Simulation summary

| compound | symmetry | functional | vibrational Helmholtz free energy at 50 K [meV per atom] | vibrational Helmholtz free energy at 100 K [meV per atom] | vibrational Helmholtz free energy at 200 K [meV per atom] | vibrational Helmholtz free energy at 298 K [meV per atom] | vibrational Helmholtz free energy at 600 K [meV per atom] | vibrational Helmholtz free energy at 1000 K [meV per atom] |
|---|---|---|---|---|---|---|---|---|
| BaSrMgWO₆ | F4̄3m | r2SCAN | 60 | 58 | 46 | 26 | -71 | -257 |